Calculated properties

Compound	Space group	System	Theory	Remark	Result
BaTiO<sub>3</sub>	No. 20	Rb<sub>Ba</sub> (site 2 of 2), 1 of 6 replaced	HSE06 hybrid DFT	-	calculated E<sub>LUMO</sub> − E<sub>HOMO</sub> 1.923 eV; M<sub>tot</sub> per cell 1 μ_B; largest local magnetic moment (spin contribution) 0.492 μ_B
In<sub>2</sub>GaPSb<sub>2</sub>	No. 156	P<sub>In</sub><sup>×</sup> (next to 3 P and 1 Sb), 24-atom host supercell	mBEEF	-	calculated E<sub>LUMO</sub> − E<sub>HOMO</sub> 0.000 eV
ScInMn<sub>2</sub>O<sub>6</sub>	No. 146	Ga<sub>In</sub>, 1 of 4 replaced	HISS	-	calculated E<sub>LUMO</sub> − E<sub>HOMO</sub> 1.485 eV; M<sub>tot</sub> per cell 32 μ_B; largest local magnetic moment (spin contribution) 4.239 μ_B
InAlAsSb	No. 156	Pb<sub>In</sub> (next to 1 As and 3 Sb), 1 of 8 replaced	HSE06 hybrid DFT	-	calculated E<sub>LUMO</sub> − E<sub>HOMO</sub> 0.000 eV
MgCu<sub>2</sub>SnSe<sub>4</sub>	No. 31	Cd<sub>Cu</sub>, 1 of 8 replaced	HSE06 hybrid DFT	-	calculated E<sub>LUMO</sub> − E<sub>HOMO</sub> 0.000 eV
Au3TaSe4	P-43m	V substituting for Ta, 1 in 4	DFT-LDA	-	calculated E<sub>LUMO</sub> − E<sub>HOMO</sub> 0.175 eV
GeSi<sub>7</sub>	No. 1	V<sub>Si</sub><sup>×</sup> (site 1 of 14), 32-atom host supercell	DFT-LDA	-	calculated E<sub>LUMO</sub> − E<sub>HOMO</sub> 0.000 eV
Se<sub>2</sub>F	No. 1	Cl<sub>Se</sub> (site 4 of 4), doped with 4.17% chlorine	HISS	-	calculated E<sub>LUMO</sub> − E<sub>HOMO</sub> 1.205 eV; M<sub>tot</sub> per cell 1 μ_B; largest local magnetic moment (spin contribution) 0.295 μ_B
Sn<sub>2</sub>Ge<sub>3</sub>S<sub>2</sub>Se<sub>3</sub>	No. 8	V<sub>Se</sub><sup>×</sup> (site 2 of 3), 30-atom host supercell	HSE06 hybrid DFT	-	calculated E<sub>LUMO</sub> − E<sub>HOMO</sub> 0.000 eV
2H-WTe<sub>2</sub>	-	Li<sub>W</sub>, 1 of 8 replaced	rVV10	-	calculated E<sub>LUMO</sub> − E<sub>HOMO</sub> 0.000 eV
Hg<sub>2</sub>PCl<sub>2</sub>	No. 12	Cu<sub>Hg</sub> (next to 1 Cl and 1 P), 1 of 12 replaced	HSEsol	-	calculated E<sub>LUMO</sub> − E<sub>HOMO</sub> 1.470 eV; M<sub>tot</sub> per cell 1 μ_B; largest local magnetic moment (spin contribution) 0.587 μ_B
Hg<sub>2</sub>ZnTe<sub>3</sub>	No. 156	-	r2SCAN+rVV10	-	calculated E<sub>LUMO</sub> − E<sub>HOMO</sub> 0.054 eV
B-Nb<sub>2</sub>O<sub>5</sub>	No. 15	Sc<sub>Nb</sub>, 1 of 8 replaced	r2SCAN+rVV10	-	calculated E<sub>LUMO</sub> − E<sub>HOMO</sub> 1.004 eV
Gd7O12	R-3	-	r2SCAN50	doubtful	calculated E<sub>LUMO</sub> − E<sub>HOMO</sub> 4.209 eV
B20 CoSi	P213	Be substituting for Si, 6.25% Be	HSE06 hybrid DFT	doubtful: the moment doesn't fit the electron count, so bands are partly filled on this k-mesh	calculated E<sub>LUMO</sub> − E<sub>HOMO</sub> 0.000 eV; M<sub>tot</sub> per cell 2.592 μ_B; largest local magnetic moment (spin contribution) 0.903 μ_B